Simulation summary

Within r2SCAN+U, LiNbO3-type FeInO3 (R3c) is found to have a total magnetic moment of 0.00 μB per formula unit.
Within r2SCAN+rVV10, monoclinic Y2C2BrF (C2/m, no. 12) is found to have a total magnetic moment of 0.00 μB per formula unit.
MoGaSi (Cmcm) was studied in r2SCAN meta-GGA, where its total magnetic moment equals 0.00 μB per formula unit.
monoclinic CoNiF2Br2 (Pm, no. 6) was studied in HSE06 hybrid DFT (remark: another spin order may be lower), where its total magnetic moment equals 5.00 μB per formula unit.
PbSb2O6-type CaSb2O6 (P-31m) was studied in r2SCAN meta-GGA, where its total magnetic moment equals 0.00 μB per formula unit.
tetragonal LaMnO4 (I4_1/a, no. 88) was studied in DFT (PBE), where its total magnetic moment equals 0.00 μB per formula unit.
Within r2SCAN+D4, monoclinic C6ON4 (P2_1/c, no. 14) is found to have a total magnetic moment of 0.00 μB per formula unit.
trigonal YScGeI (P3m1, no. 156) was studied in r2SCAN meta-GGA (remark: the magnetic order is undecided), where its total magnetic moment equals 0.00 μB per formula unit.